formula & space group & case & functional & result \\
\hline
Re2S4Se2Ti & P3m1 & P = 2 GPa & PBEsol+DMFT & max. long-lived d moment (PM state) 0.089 μB; largest unscreened (instantaneous) d-shell local moment 1.504 μB; QP mass enhancement 1.024 \\
Sr6MnIn(BO3)6 & P-1 & at 600 K & r²SCAN+U & frequency at 50% cumulative lattice thermal conductivity 59 cm⁻¹; frequency at 90% cumulative lattice thermal conductivity 148 cm⁻¹ \\